Calculated properties

formula	symmetry	theory	remark	result
SrAuAl6	P4/mmm	r²SCAN	-	volume of the conventional unit cell 163.4 Å³; number of formula units Z 1
RbHoCl4	P2/c	r²SCAN	-	unit cell volume (Z = 2) 414.1 Å³
MgCo6Si6	P6/mmm	r²SCAN	-	unit cell volume 151.1 Å³; number of atoms in the cell 13
rhombohedral Cd₃ZnTe₃Se	#160	Stillinger-Weber (force field)	-	unit cell volume (hexagonal axes) 741.0 Å³; number of atoms in the cell 24; volume per atom 30.88 Å³
tetragonal TaMo₃	#123	GGA-PBEsol	-	volume of the unit cell 63.39 Å³; number of formula units Z 1
rhombohedral InGaO₃	#148	MACE-MPA-0 (machine-learned potential)	-	unit cell volume (hexagonal axes) 346.2 Å³; number of formula units Z 6; volume per atom 11.54 Å³
orthorhombic LaTa₃O₉	#62	r²SCAN	-	conventional cell volume 634.4 Å³; number of atoms in the cell 52
monoclinic Ca₂Pt₉Ge₃	#15	r²SCAN	-	volume of the conventional unit cell 933.0 Å³; number of atoms in the cell 56
rhombohedral Ta₃B	#167	r²SCAN	-	unit cell volume (hexagonal axes) 380.4 Å³; number of formula units Z 6
La2Mo2Ge2C	C2/m	r²SCAN	-	unit cell volume (Z = 2) 282.0 Å³
cubic LiZrRhPb	#216	BEEF-vdW	-	unit cell volume 286.2 Å³; number of formula units Z 4; volume per atom 17.89 Å³
tetragonal LiGaS₂	#122	HSE	doubtful: two programs disagree under PBEsol	volume of the unit cell (16 atoms) 320.5 Å³; volume per atom 20.03 Å³
cubic PoS₂	#225	GGA-PBEsol	-	conventional cell volume (Z = 4) 286.3 Å³
rhombohedral PbMg₃Ti₄O₁₂	#148	r²SCAN	-	unit cell volume (hexagonal axes) 1424 Å³; number of formula units Z 6
omega-Zr	#191	r²SCAN	-	unit-cell volume 69.42 Å³; number of atoms in the cell 3
4H-SiC	-	r²SCAN	-	volume of the unit cell 82.59 Å³; number of atoms in the cell 8
orthorhombic Ba₂YCu₄O₈	#65	PBE0	-	volume of the conventional unit cell (30 atoms) 407.4 Å³
Sr4Pt3Ge5	R3	r²SCAN	-	volume of the conventional unit cell (hexagonal axes) 880.9 Å³; number of atoms in the cell 36
La2Ni2InH5	P4/mbm	r²SCAN	-	volume of the unit cell 263.8 Å³; number of atoms in the cell 20
monoclinic Sc₅CS₄	#12	r²SCAN	-	volume of the unit cell (20 atoms) 336.0 Å³; volume per atom 16.80 Å³
Nb5WC3N3	P3m1	GGA-PBEsol	-	unit cell volume (Z = 1) 126.6 Å³
CaSc2TiO6	R-3	r²SCAN+rVV10	-	volume of the unit cell (hexagonal axes, Z = 3) 391.1 Å³
tetragonal MoPd₅Au₄	#123	r²SCAN	-	volume of the unit cell (10 atoms) 159.1 Å³
tetragonal SrAg₂S₂	#141	r²SCAN	-	cell volume V (Z = 4) 477.6 Å³
orthorhombic CaAg	#63	PET-OMAD-S (machine-learned potential)	-	unit-cell volume (Z = 4) 205.7 Å³
orthorhombic Mg₂Pd₅Sb	#55	r²SCAN	-	cell volume 255.0 Å³; number of formula units Z 2
tetragonal TiO₂	#137	WC	-	volume of the unit cell (6 atoms) 58.01 Å³
orthorhombic WSnS₄	#59	LDA	doubtful: it relaxed to a cell whose proportions differ from the given one's by over 8%	cell volume 236.6 Å³; number of atoms in the cell 12; volume per atom 19.71 Å³
rhombohedral Sc₂SnTe	#160	HSE	-	cell volume V (hexagonal axes, 12 atoms) 312.9 Å³; volume per atom 26.07 Å³
orthorhombic Al₅P₄Sb	#44	SG4	-	unit-cell volume 435.3 Å³; number of formula units Z 2; volume per atom 21.76 Å³
tetragonal BaTiO3	P4mm	PET-OMat-S (machine-learned potential)	-	unit cell volume 67.66 Å³; number of formula units Z 1; volume per atom 13.53 Å³
trigonal CdPb₂SeTe₂	#156	r²SCAN	-	volume of the unit cell 241.3 Å³; number of formula units Z 1; volume per atom 40.21 Å³